DFT results

TaTiBiO<sub>6</sub> (P-31c), (10-10)-oriented surface, terminated by a half-occupied layer of Bi<sub>2</sub>O<sub>4</sub>, with TiTa beneath, from the bulk band edges | HSE06 | surface electron affinity: 2.97 eV
C<sub>7</sub>H<sub>5</sub>MnNO<sub>5</sub> (P2<sub>1</sub>/c) | r²SCAN+rVV10 | bulk over shear modulus: 2.15 | longitudinal sound speed: 5.12 km/s | transverse sound speed: 2.74 km/s | mean sound speed: 3.06 km/s | Debye temperature: 427 K | minimum lattice thermal conductivity: 1.3 W/(m K)
Sc12InAl3 (P4/mmm), Tl substituting for Al (site 2 of 2), 1 in 6 | HISS | density of states within about 0.4 eV of the Fermi level: 1.075 states/eV per atom
V<sub>2</sub>HfN (P4/nmm) | r²SCAN+D3(BJ) | energy of formation: -1.00 eV per atom
Ga<sub>2</sub>Ir<sub>2</sub>MgY (P-3m1) | r2SCAN | states at the Fermi level per eV per atom of its element (Y 4d): 0.24 | states at the Fermi level per eV per atom of its element (Ir 5d): 0.23 | states at the Fermi level per eV per atom of its element (Ga 4s): 0.032 | states at the Fermi level per eV per atom of its element (Ga 4p): 0.18
SnAl<sub>2</sub>Pd<sub>8</sub> (Immm) | r2SCAN | resistivity times mean free path along worst axis: 15.5 ×10⁻¹⁶ Ω m²
BaScPd2Ga2 (P-3m1) | r2SCAN | shear modulus: 14.7 GPa | Young's modulus: 41.1 GPa | Poisson ratio: 0.40 | density: 6.67 g/cm³ | hydrostatic bulk modulus: 66.1 GPa | universal anisotropy index: 4.1
ZnAgPO<sub>4</sub> (P2<sub>1</sub>/c), native silver interstitial (Ag<sub>i</sub>), in the growth that favours it most | r²SCAN with HSE06 band edges | formation energy with Fermi level at valence band top (charge +1): -1.12 eV | formation energy with Fermi level at valence band top (charge 0): 1.64 eV | formation energy with Fermi level at valence band top (charge -1): 4.53 eV